{"compound": "Nb3CrFe8", "space_group": "R3m", "method": "DFT (r2SCAN)", "total magnetic moment per atom [μB per atom]": 1.6}
{"compound": "TaCo₂As₃", "space_group": "Cmcm", "method": "r²SCAN+rVV10", "total magnetic moment per atom [μB per atom]": 0.3}
{"compound": "Ti₅Co₆Zn(001) surface", "space_group": "Immm", "system": "6.2 Å film", "method": "DFT (r2SCAN)", "remark": "doubtful", "total magnetic moment per atom [μB per atom]": 0.2}
{"compound": "AgAu₃Sc₂In₂O₈", "space_group": "C2/m", "method": "DFT (r2SCAN)", "total magnetic moment per atom [μB per atom]": 0.0}
{"compound": "Ti₃Pd₂InO", "space_group": "Fd3̄m", "method": "DFT (PBEsol)", "total magnetic moment per atom [μB per atom]": 0.0}
{"compound": "corundum-type Mg₄Ta₂O₉", "space_group": "P3̄c1", "method": "r²SCAN+rVV10", "total magnetic moment per atom [μB per atom]": 0.0}
{"compound": "FeMoO₄F", "space_group": "C2/c", "method": "r²SCAN+U", "total magnetic moment per atom [μB per atom]": 0.0}
{"compound": "URh₂Si₂", "space_group": "P4/nmm", "method": "DFT (LDA)", "total magnetic moment per atom [μB per atom]": 0.2}
{"compound": "CaMoO3", "space_group": "Pnma", "method": "r²SCAN+U", "total magnetic moment per atom [μB per atom]": 0.0}
{"compound": "Rb₂Ba₃Ta₂W₂O₁₅", "space_group": "P3̄m1", "method": "DFT (r2SCAN)", "total magnetic moment per atom [μB per atom]": 0.0}
{"compound": "CrF₂", "space_group": "P2₁/c", "method": "r²SCAN+U", "total magnetic moment per atom [μB per atom]": 1.3}
{"compound": "KCu₃ZnAs₂", "space_group": "P2/m", "method": "DFT (r2SCAN)", "total magnetic moment per atom [μB per atom]": 0.0}
{"compound": "PrAg16Ga8Al7Se32", "space_group": "P-4", "method": "HSEsol", "remark": "4f moments left out", "total magnetic moment per atom [μB per atom]": 0.0}
{"compound": "BaNi2Sn", "space_group": "Pmmn", "method": "DFT (r2SCAN)", "total magnetic moment per atom [μB per atom]": 0.0}
{"compound": "Co₅Ge₂", "space_group": "C2/m", "method": "DFT (r2SCAN)", "total magnetic moment per atom [μB per atom]": 1.1}
{"compound": "C14 Laves phase TiCr₂", "method": "hybrid DFT (HSE06)", "total magnetic moment per atom [μB per atom]": 0.8}
{"compound": "CuRhO3", "space_group": "Cmmm", "method": "DFT (r2SCAN)", "total magnetic moment per atom [μB per atom]": 0.2}
{"compound": "Ta₅VCo₁₀", "space_group": "Immm", "system": "+1.5% biaxial strain in the (001) plane", "method": "DFT (r2SCAN)", "remark": "doubtful: it relaxed to a cell whose proportions differ from the given one's by over 8%", "total magnetic moment per atom [μB per atom]": 0.6}
{"compound": "Li₃Ag₁₄HBr₁₈", "space_group": "P31m", "method": "r²SCAN+D4", "total magnetic moment per atom [μB per atom]": 0.0}
{"compound": "TiCrB₃", "space_group": "Cmcm", "method": "DFT (r2SCAN)", "total magnetic moment per atom [μB per atom]": 0.0}
{"compound": "FePd₃Pt₅", "space_group": "Imm2", "system": "spins ferromagnetic", "method": "TASK", "total magnetic moment per atom [μB per atom]": 0.7}
{"compound": "LaTaCuSi", "space_group": "C2/m", "method": "DFT (r2SCAN)", "remark": "the magnetic order is undecided", "total magnetic moment per atom [μB per atom]": 0.0}
{"compound": "Gd3NiAlS7", "space_group": "P63", "method": "DFT (r2SCAN)", "total magnetic moment per atom [μB per atom]": 0.0}
{"compound": "K₂Li₂SrF₇", "space_group": "C2/m", "method": "DFT (r2SCAN)", "total magnetic moment per atom [μB per atom]": 0.1}